Crystal & Symmetry & System & Theory & Remark & Result \\
\hline
NiAu$_6$Zn$_{12}$ & R$\bar{3}$m, No. 166 & - & r²SCAN & - & calculated E$_g$ 0.00 eV \\
CoPt$_7$ & Fm$\bar{3}$m, No. 225 & - & HSE & doubtful & compression modulus 255 GPa \\
La$_2$Ir$_3$PtP$_4$ & P$\bar{4}$m2, No. 115 & - & r²SCAN & - & bulk resistivity times mean free path along the axis where the product is largest 41.5 ×10⁻¹⁶ Ω m² \\
Mn2NbAl & P4/mmm & - & r²SCAN & - & volume per atom 14.8 A^3/atom \\
InSbSe & Cm, No. 8 & evaluated at temperature T = 300 K & r2SCAN+rVV10 & - & ω at 50% κ$_{ph}$ accumulation (100 nm grains) 39 cm^-1; ω at 90% κ$_{ph}$ accumulation (100 nm grains) 74 cm^-1 \\
Y2Hf2N3 & R-3m & (01-18) surface & r2SCAN+rVV10 & - & vacuum work function 2.79 eV \\
TaW$_2$Mo & Imm2, No. 44 & - & r²SCAN & - & ε″ (interband, 0.5 eV) 47; ε″ (interband, 0.75 eV) 35; ε″ (interband, 1 eV) 36; ε″ (interband, 1.25 eV) 34; ε″ (interband, 1.5 eV) 31; ε″ (interband, 2 eV) 24 \\
C5P4 & R3c & - & rVV10 & - & lowest zone-center optical phonon frequency (negative if imaginary) 33.70 cm^-1 \\